DFT results

[a learned potential, harmonic, at constant volume, on a structure that the potential relaxed and DFT didn't] HgCaSr (Pnma, no. 62), element: Sr: MLIP harmonic CV(298 K) = 73.5 J/(mol K)
[a learned potential, harmonic, at constant volume, on a structure that the potential relaxed and DFT didn't] Ti2Ge2SbTe (P4mm, no. 99): MLIP harmonic CV(298 K) = 140.4 J/(mol K)
[a learned potential, harmonic, at constant volume, on a structure that the potential relaxed and DFT didn't] Li2CsCl3 (Imm2, no. 44), element: Cs: MLIP harmonic CV(298 K) = 136.8 J/(mol K)
[a learned potential, harmonic, at constant volume, on a structure that the potential relaxed and DFT didn't] VNa3O4 (Pnma, no. 62): MLIP harmonic CV(298 K) = 158.4 J/(mol K) [measured: VNa3O4 (phase not stated): heat capacity 172.5 J/(mol K) (298 K)]
[a learned potential, harmonic, at constant volume, on a structure that the potential relaxed and DFT didn't] KNaSe (P4/nmm), element: K: MLIP harmonic CV(298 K) = 72.3 J/(mol K)
[a learned potential, harmonic, at constant volume, on a structure that the potential relaxed and DFT didn't] Bi4Nb (P4/mcc, no. 124): MLIP harmonic CV(298 K) = 122.5 J/(mol K)
[PET-OMat, harmonic, at constant volume, on a structure that the potential relaxed and DFT didn't] Zn2Co3Y (P6/mmm, no. 191): MLIP harmonic CV(298 K) = 141.0 J/(mol K)
[a learned potential, harmonic, at constant volume, on a structure that the potential relaxed and DFT didn't] CrSO4F (I-4, no. 82): MLIP harmonic CV(298 K) = 111.3 J/(mol K)